Calculated properties

We ran r2SCAN on amorphous HfZrYOx (Hf:Zr:Y = 52:31:17) (remark: a learned potential made the glass) and found that its ε(0) is 21.7.

When amorphous Si-Y-O-N (cation ratio Si:Y = 63:37, N/(N+O) = 0.32) is calculated with r2SCAN (remark: a learned potential made the glass), the ε(0) is 10.768.

When amorphous LaHfPbOx (La:Hf:Pb = 50:45:5) is calculated with r2SCAN (remark: a learned potential made the glass), the ε(0) is 24.7.

We ran r2SCAN on amorphous SnZnSiOx (Sn:Zn:Si = 56:23:21) (remark: a learned potential made the glass) and found that its ε(0) is 12.431.

When amorphous SiMgBOx (Si:Mg:B = 69:19:12) is calculated with r2SCAN (remark: a learned potential made the glass), the ε(0) is 4.696.

When amorphous AlZnSiOx (Al:Zn:Si = 55:35:10) is calculated with r2SCAN (remark: a learned potential made the glass), the ε(0) is 9.701.

We ran r2SCAN on amorphous Si–As–Sb–Se (18 at.% Si, 19 at.% As, 5 at.% Sb and 58 at.% Se) (remark: a learned potential made the glass) and found that its ε(0) is 8.163.

When amorphous Ti54Zr33Ta13 oxide is calculated with r2SCAN (remark: a learned potential made the glass), the ε(0) is 26.012.

We ran r2SCAN on amorphous Sb31As18S41Te10 (remark: a learned potential made the glass) and found that its ε(0) is 20.9.

When amorphous titanium tellurium oxide (Te/(Ti+Te) = 0.43) is calculated with r2SCAN (remark: a learned potential made the glass), the ε(0) is 24.921.

We ran r2SCAN on amorphous Nb59Ga31La10 oxide (remark: a learned potential made the glass) and found that its ε(0) is 17.133.

We ran r2SCAN on amorphous AlHfSiOx (Al:Hf:Si = 54:25:21) (remark: a learned potential made the glass) and found that its ε(0) is 9.262.

We ran r2SCAN on amorphous AlHfOx (Al:Hf = 78:22) (remark: a learned potential made the glass) and found that its ε(0) is 11.118.